Calculated properties

Tl3Sc2VSe6 (#12) | r²SCAN+rVV10 | Drude plasma frequency: 0.76 eV | root-mean-square Fermi velocity: 2.27 ×10⁵ m/s | resistivity–mean free path product (ρλ): 246 ×10⁻¹⁶ Ω m² | minimum plasma energy ħω_p: 0.56 eV | maximum plasma frequency: 1.05 eV | product of bulk resistivity and mean free path (ρ0λ) along the optimal axis: 134 ×10⁻¹⁶ Ω m²